Calculated properties

* KLu2AuO4 (P-3m1): r²SCAN+rVV10, quasi-harmonic to first order, at constant pressure heat capacity at constant pressure at 300 K by r2SCAN 169.6 J/(mol K)
* CsN₂V (Fd-3m, No. 227): r²SCAN+rVV10, quasi-harmonic to first order, at constant pressure, with the electrons' part, if any heat capacity at constant pressure at 300 K by r2SCAN 78.4 J/(mol K)
* InPtY (P-62m, No. 189): r²SCAN, quasi-harmonic to first order, at constant pressure, with the electrons' part, if any heat capacity at constant pressure at 300 K by r2SCAN 75.9 J/(mol K)
* GeO₆Si₂ (P2₁/c, No. 14): r²SCAN, quasi-harmonic to first order, at constant pressure, with the electrons' part, if any heat capacity at constant pressure at 300 K by r2SCAN 141.3 J/(mol K)
* CuKTe (P6₃/mmc, No. 194): r²SCAN+rVV10, quasi-harmonic to first order, at constant pressure, with the electrons' part, if any heat capacity at constant pressure at 300 K by r2SCAN 74.4 J/(mol K)
* Al₂Pt₃Sr (P6/mmm, No. 191): r²SCAN, quasi-harmonic to first order, at constant pressure, with the electrons' part, if any heat capacity at constant pressure at 300 K by r2SCAN 143.4 J/(mol K)
* BBeNb (I4₁md, No. 109): r²SCAN, quasi-harmonic to first order, at constant pressure, with the electrons' part, if any heat capacity at constant pressure at 300 K by r2SCAN 48.9 J/(mol K)
* Cu₂GeLi (Fm-3m, No. 225): r²SCAN, quasi-harmonic to first order, at constant pressure, with the electrons' part, if any heat capacity at constant pressure at 300 K by r2SCAN 96.0 J/(mol K)
* NdTbO3 (P3m1): r²SCAN, quasi-harmonic to first order, at constant pressure, with the electrons' part, if any heat capacity at constant pressure at 300 K by r2SCAN 105.5 J/(mol K)
* B₆ScTi₂ (P6/mmm, No. 191): r²SCAN, quasi-harmonic to first order, at constant pressure heat capacity at constant pressure at 300 K by r2SCAN 137.7 J/(mol K)
* Hf₂LiN₄Sc (I-4m2, No. 119): r²SCAN, quasi-harmonic to first order, at constant pressure heat capacity at constant pressure at 300 K by r2SCAN 156.8 J/(mol K)
* Al₉Os₃Pa₂ (Cmcm, No. 63): r²SCAN, quasi-harmonic to first order, at constant pressure, with the electrons' part, if any heat capacity at constant pressure at 300 K by r2SCAN 316 J/(mol K)
* half-Heusler CoSbZr (F-43m, No. 216): r²SCAN, quasi-harmonic to first order, at constant pressure heat capacity at constant pressure at 300 K by r2SCAN 70.5 J/(mol K)
* BCSc (P6₃/mmc, No. 194): r²SCAN, quasi-harmonic to first order, at constant pressure heat capacity at constant pressure at 300 K by r2SCAN 46.2 J/(mol K)
* Mg3Rh4As (Im-3m): r²SCAN, quasi-harmonic to first order, at constant pressure, with the electrons' part, if any heat capacity at constant pressure at 300 K by r2SCAN 188.8 J/(mol K)
* LuAlO3 (Pnma): r²SCAN, quasi-harmonic to first order, at constant pressure, with the electrons' part, if any heat capacity at constant pressure at 300 K by r2SCAN 91.5 J/(mol K)
* BaH₆IrNa (F-43m, No. 216): r²SCAN, quasi-harmonic to first order, at constant pressure, with the electrons' part, if any heat capacity at constant pressure at 300 K by r2SCAN 120.6 J/(mol K)
* PrAgSn (P63mc): r²SCAN, quasi-harmonic to first order, at constant pressure, with the electrons' part, if any heat capacity at constant pressure at 300 K by r2SCAN 75.3 J/(mol K)
* BaPb(BO3)2 (R-3): r²SCAN, quasi-harmonic to first order, at constant pressure heat capacity at constant pressure at 300 K by r2SCAN 168 J/(mol K)
* NaRhGeO4 (P-6): r²SCAN, quasi-harmonic to first order, at constant pressure, with the electrons' part, if any heat capacity at constant pressure at 300 K by r2SCAN 130.9 J/(mol K)
* ClLaTe (P4/nmm, No. 129): r²SCAN+rVV10, quasi-harmonic to first order, at constant pressure, with the electrons' part, if any heat capacity at constant pressure at 300 K by r2SCAN 73.8 J/(mol K)
* HoPdPb (P-62m): r²SCAN, quasi-harmonic to first order, at constant pressure, with the electrons' part, if any heat capacity at constant pressure at 300 K by r2SCAN 76.2 J/(mol K)
* AgLaO₂ (R-3m, No. 166): r²SCAN, quasi-harmonic to first order, at constant pressure heat capacity at constant pressure at 300 K by r2SCAN 86.4 J/(mol K)
* Ge₂LaRe₄ (Cmmm, No. 65): r²SCAN, quasi-harmonic to first order, at constant pressure, with the electrons' part, if any heat capacity at constant pressure at 300 K by r2SCAN 168.7 J/(mol K)